{"compound": "ordered Hf0.5Ti0.5Si2", "space_group": "Pmma", "system": "neutral H_i defect, 48 atoms per supercell", "method": "GGA-PBEsol", "electronic DOS in a window of about ±0.4 eV centered on the Fermi energy [states/eV per atom]": 0.295}
{"compound": "AuCu2Sn3", "space_group": "P6_3/mmc", "method": "WC", "electronic DOS in a window of about ±0.4 eV centered on the Fermi energy [states/eV per atom]": 0.335}
{"compound": "Ta3V2CN4", "space_group": "P-6m2", "system": "Zr substituting for Ta (site 1 of 2), 1 in 12", "method": "HSE", "electronic DOS in a window of about ±0.4 eV centered on the Fermi energy [states/eV per atom]": 0.333}
{"compound": "Ba3Se", "space_group": "R-3m", "method": "GGA-PBEsol", "electronic DOS in a window of about ±0.4 eV centered on the Fermi energy [states/eV per atom]": 1.310}
{"compound": "HfTi2VO8", "space_group": "C222", "method": "LDA", "electronic DOS in a window of about ±0.4 eV centered on the Fermi energy [states/eV per atom]": 0.343, "spin polarisation near the Fermi level [%]": 80.25, "maximum atom-resolved spin moment [μ_B]": 0.708}
{"compound": "A15 V3Co", "method": "v2-sregTM", "electronic DOS in a window of about ±0.4 eV centered on the Fermi energy [states/eV per atom]": 1.010}
{"compound": "Fe2Co9Pd", "space_group": "P3m1", "system": "-1% uniaxial deformation along [0001]", "method": "r²SCAN", "electronic DOS in a window of about ±0.4 eV centered on the Fermi energy [states/eV per atom]": 0.803, "spin polarisation near the Fermi level [%]": -67.52, "maximum atom-resolved spin moment [μ_B]": 2.846}
{"compound": "Y2NiSi3", "space_group": "P6/mmm", "system": "neutral B interstitial, 24-atom cell", "method": "optB88-vdW", "electronic DOS in a window of about ±0.4 eV centered on the Fermi energy [states/eV per atom]": 0.364}
{"compound": "MgAu4P2", "space_group": "P4_2/mnm", "method": "EV93", "electronic DOS in a window of about ±0.4 eV centered on the Fermi energy [states/eV per atom]": 0.162}
{"compound": "Rh3NiGa2", "space_group": "P4/mmm", "method": "v2-sregTM", "electronic DOS in a window of about ±0.4 eV centered on the Fermi energy [states/eV per atom]": 0.582, "spin polarisation near the Fermi level [%]": -44.93, "maximum atom-resolved spin moment [μ_B]": 0.953}
{"compound": "BaFe2P2", "space_group": "I4/mmm", "method": "LDA", "electronic DOS in a window of about ±0.4 eV centered on the Fermi energy [states/eV per atom]": 0.581}
{"compound": "V5GaGe2", "space_group": "C2/c", "system": "neutral Ge_Ga defect, 32 atoms per supercell", "method": "GGA-PBEsol", "electronic DOS in a window of about ±0.4 eV centered on the Fermi energy [states/eV per atom]": 0.817}